Simulation summary

Formula, Space group, Case, Functional, Vibrational entropy at 600 K from SCPH with an r2SCAN-corrected machine-learning potential [J/(mol K)], "Dynamical stabilization temperature (SCPH, r2SCAN-corrected potential) [K]"
NaCd2SbTe, "P3m1, no. 156", temperature: 600, "self-consistent phonons (a learned potential corrected by r2SCAN, on DFT's structure as the potential relaxed it when warm)", 326.5, 0.0